{"formula": "rhombohedral RhTi4N3", "sg": "R-3m", "xc": "DFT (r2SCAN)", "net magnetic moment [μB per formula unit]": 0.00}
{"formula": "trigonal AlF", "sg": "P3", "xc": "DFT (r2SCAN)", "net magnetic moment [μB per formula unit]": 0.00}
{"formula": "stannite Cu2FeSnTe4", "xc": "DFT (r2SCAN)", "net magnetic moment [μB per formula unit]": 0.00}
{"formula": "monoclinic Sr3La2Sb4", "sg": "Pc", "xc": "DFT (r2SCAN)", "net magnetic moment [μB per formula unit]": 0.00}
{"formula": "hexagonal Be2ZrN2", "sg": "P63/mmc", "xc": "DFT (r2SCAN)", "net magnetic moment [μB per formula unit]": 0.00}
{"formula": "orthorhombic LiCrTcO4", "sg": "Imm2", "xc": "DFT (r2SCAN)", "net magnetic moment [μB per formula unit]": 0.00}
{"formula": "trigonal Fe3Al2Pb", "sg": "P-3m1", "xc": "LDA (VWN)", "remark": "another spin order may be lower", "net magnetic moment [μB per formula unit]": 0.97}
{"formula": "Na4CuNi3O8", "sg": "C2/m", "xc": "r²SCAN+U", "remark": "the magnetic order is undecided", "net magnetic moment [μB per formula unit]": 1.00}
{"formula": "cubic HfIrSn", "sg": "F-43m", "xc": "DFT (r2SCAN)", "net magnetic moment [μB per formula unit]": 0.00}
{"formula": "tetragonal Na2ZnGeO4", "sg": "I-42m", "xc": "DFT (r2SCAN)", "net magnetic moment [μB per formula unit]": 0.00}
{"formula": "U2OsIr5", "sg": "P4/mmm", "xc": "DFT (r2SCAN)", "net magnetic moment [μB per formula unit]": 0.00}
{"formula": "tetragonal La2CuZn4", "sg": "P4/nmm", "xc": "DFT (r2SCAN)", "net magnetic moment [μB per formula unit]": 0.00}
{"formula": "tetragonal Ca2Bi", "sg": "I4/mmm", "xc": "r²SCAN+rVV10", "net magnetic moment [μB per formula unit]": 0.00}
{"formula": "rhombohedral La2Ni6Be11", "sg": "R-3m", "xc": "DFT (r2SCAN)", "net magnetic moment [μB per formula unit]": 0.00}
{"formula": "rhombohedral AgScS2", "sg": "R-3m", "xc": "r²SCAN+rVV10", "net magnetic moment [μB per formula unit]": 0.00}
{"formula": "tetragonal Fe2Co5Ni5", "sg": "P4/mmm", "xc": "DFT (r2SCAN)", "net magnetic moment [μB per formula unit]": 18.46}
{"formula": "Cs2KPdF6", "sg": "I4/mmm", "xc": "DFT (r2SCAN)", "net magnetic moment [μB per formula unit]": 0.00}
{"formula": "tetragonal MgRhAl", "sg": "I4mm", "xc": "DFT-PBEsol", "net magnetic moment [μB per formula unit]": 0.00}
{"formula": "trigonal InGaS3", "sg": "P-3m1", "xc": "optB86b-vdW", "net magnetic moment [μB per formula unit]": 0.00}
{"formula": "hexagonal Pm2RhSi3", "sg": "P6/mmm", "xc": "DFT (r2SCAN)", "remark": "4f moments left out", "net magnetic moment [μB per formula unit]": 0.00}
{"formula": "tetragonal TiMnSb", "sg": "P4/nmm", "xc": "DFT (r2SCAN)", "net magnetic moment [μB per formula unit]": 0.00}
{"formula": "LaTiO3", "sg": "Imma", "xc": "DFT (r2SCAN)", "net magnetic moment [μB per formula unit]": 1.0}
{"formula": "tetragonal MnCo2Sn", "sg": "P4/mmm", "xc": "BLYP", "net magnetic moment [μB per formula unit]": 5.00}
{"formula": "monoclinic Ca5Ti2N6", "sg": "Cm", "xc": "DFT (r2SCAN)", "net magnetic moment [μB per formula unit]": 0.00}